First-principles data

r²SCAN+rVV10 gives ordered CaSn<sub>0.5</sub>Ge<sub>0.5</sub>Cl<sub>4</sub> [P-1] (remark: doubtful: the cell and its end members may not have kept one structure) a CaSnCl<sub>4</sub>–CaGeCl<sub>4</sub> mixing energy (C2/m endmembers as reference) of 2.856 meV/atom.